First-principles data

Formula, Symmetry, Method, Theoretical band gap [eV]
HgGa2Br8, C2/m, hybrid DFT (HSE06), 3.22
LiCr3O(PO4)3, P21/m, hybrid DFT (HSE06), 1.62